Calculated properties

1. ordered HgSe0.25Te0.75 (No. 38): PET-OMAD-S (machine-learned potential) unit cell volume (16 atoms) 531.1 Å³
2. Mg2RhBeB5 (No. 55): r²SCAN unit cell volume 352.1 Å³, number of atoms in the cell 36
3. Sn4Ge3C (No. 215): PW91 unit cell volume (Z = 1) 210.0 Å³, volume per atom 26.25 Å³
4. HfTiSi2 (Cmmm): PET-OMAD-S (machine-learned potential) unit cell volume 126.0 Å³, number of formula units Z 2
5. ordered GaSb0.25As0.75 (No. 215): MACE-MPA-0 (machine-learned potential) unit cell volume (8 atoms) 201.2 Å³
6. B2 VRu: r²SCAN unit cell volume 26.92 Å³, number of atoms in the cell 2
7. WMoC (P3m1): GGA-PBEsol unit cell volume 36.87 Å³, number of atoms in the cell 3, volume per atom 12.29 Å³
8. PtPdSi2 (No. 31): PET-MAD-S 1.6 (machine-learned potential) unit cell volume 119.3 Å³, number of atoms in the cell 8
9. RbKPtTe2 (No. 44): SevenNet-l3i5+D3(BJ) (machine-learned potential) unit cell volume 329.3 Å³, number of formula units Z 2
10. Co2Si3 (No. 116): r²SCAN unit cell volume (Z = 4) 238.6 Å³
11. Ba2AlAu (No. 156): WC unit cell volume 150.6 Å³, number of formula units Z 1, volume per atom 37.65 Å³
12. TaSTe (No. 216): AM05 unit cell volume (48 atoms) 1145 Å³, volume per atom 23.85 Å³
13. SnCdO2 (No. 39): rev-vdW-DF2 unit cell volume (16 atoms) 259.7 Å³
14. Ta3MoV2C6 (P4mm): PET-OMat-S (machine-learned potential) unit cell volume (12 atoms) 125.9 Å³
15. PbSn3Se4 (P21/m): r2SCAN+rVV10 unit cell volume 441.0 Å³, number of atoms in the cell 16
16. Cr5Mo2 (No. 139): vdW-DF2 unit cell volume 189.5 Å³, number of atoms in the cell 14